Ti5MnAl2 (I4/mmm)
functional: r²SCAN
density of electronic states at ε<sub>F</sub>: 0.48 per eV per atom

beta1-Cu3Al (Fm-3m), +0.75% uniaxial strain along [111]
functional: r²SCAN
V/N: 12.1 Å^3/atom